DFT results

Formula & Space group & Method & Remark & Result \\
\hline
tetragonal LiCoP & P4/nmm & r²SCAN & - & density 4.10 g/cc; decomposition energy (negative if stable) 18 meV/atom; cohesive energy 3.88 eV per atom; density of states at the Fermi energy 0.39 per eV per atom \\
Hf2Ta2NbC5 & R3m & r²SCAN & - & density 12.42 g/cc; decomposition energy (negative if stable) 24 meV/atom; cohesive energy 8.16 eV per atom; density of states at the Fermi energy 0.24 per eV per atom \\
amorphous SiAlON (31 at.% Si, 8.7 at.% Al, 30.7 at.% O and 29.5 at.% N) & - & r²SCAN+rVV10 & a learned potential made the glass & density 2.826 g/cc; Young's modulus E 168.093 GPa; average cation coordination 4.047; mean bond distance 1.724 angstrom; energy of formation from the elements -1.983 eV per atom \\
amorphous As27S73 & - & r²SCAN+rVV10 & a learned potential made the glass & density 2.75 g/cc \\
trigonal InSb2S3 & P-3m1 & r²SCAN+rVV10 & - & density 4.96 g/cc; decomposition energy (negative if stable) 70 meV/atom; cohesive energy 3.31 eV per atom; density of states at the Fermi energy 0.03 per eV per atom \\
K3In2I5 & I4/mmm & r²SCAN & - & density 3.727 g/cc; avg. NN distance rNN 3.515 angstrom; a 4.979 angstrom; c 35.28 angstrom; average distance from the I site to its 6 nearest neighbors 3.523 angstrom \\
tetragonal Sc2BC2 & I4/mmm & r²SCAN+rVV10 & - & density 3.52 g/cc; decomposition energy (negative if stable) -21 meV/atom; cohesive energy 6.75 eV per atom; density of states at the Fermi energy 0.34 per eV per atom \\
tetragonal BaPbF4 & P4/mmm & r²SCAN & - & density 6.29 g/cc; decomposition energy (negative if stable) 7 meV/atom; cohesive energy 4.76 eV per atom \\
amorphous Si62Sr26Al12 oxide & - & a learned potential & - & density 2.943 g/cc; atomic density 67.562 atoms/nm³; mean coordination of the cations 4.761 \\
NaIn3 & Pm-3m & PBEsol & - & density 6.195 g/cc; avg. NN distance rNN 3.266 angstrom; a 4.618 angstrom; average distance from the Na site to its 12 nearest neighbors 3.266 angstrom \\
rhombohedral LiAlS2 & R-3m & r²SCAN & - & density 2.089 g/cc; avg. NN distance rNN 2.296 angstrom; a 3.562 angstrom; c 21.27 angstrom; average distance from the Li site to its 2 nearest neighbors 2.251 angstrom \\
tetragonal In15GaN16 & P-42m & r²SCAN+rVV10 & - & density 6.88 g/cc; decomposition energy (negative if stable) 21 meV/atom; cohesive energy 3.88 eV per atom \\